DFT results

## cubic RuAs3 [No. 204]
DFT-PBE results
heat of formation: -0.19 eV/atom